r2SCAN meta-GGA run on TiPdNiAl (P-6m2), (10-10) in-plane biaxial strain of -2% finished: E_strain = 10.83 meV per atom, average in-plane normal stress (+ tensile, − compressive) = -5.957 GPa